Computed values

SrLaCuO₄ (I4mm, No. 107)
functional: HSE06
size of the largest magnetic moment inside any copper atomic sphere: 0.98 μ_B
size of the largest magnetic moment inside any oxygen atomic sphere: 0.17 μ_B

NiTeSe (Cm, No. 8)
functional: r2SCAN+rVV10
per-atom electron population of the occupied Se(4p) states: 4.4
selenium 4p band centre (filled states only, Fermi level at zero): -3.56 eV

C₁₄H₁₆N₁₄Zn (C2/m, No. 12), conduction electrons
functional: HSE06+SOC
Seebeck coefficient at 600 K and a carrier concentration of 1e+18 cm⁻³: -663 μV/K
Seebeck coefficient at 600 K and a carrier concentration of 1e+19 cm⁻³: -465 μV/K
Seebeck coefficient at 600 K and a carrier concentration of 1e+20 cm⁻³: -269 μV/K
Seebeck coefficient at 600 K and a carrier concentration of 1e+21 cm⁻³: -87 μV/K

Pm-3m ZrRh3(111) on C2/m Y2Si2O7(110)
functional: r2SCAN+rVV10 with HSE06 band edges
remark: this method failed a lab check: a barrier's change between two metals on one substrate
Φ_Bn: 2.43 eV
Φ_Bp: 4.19 eV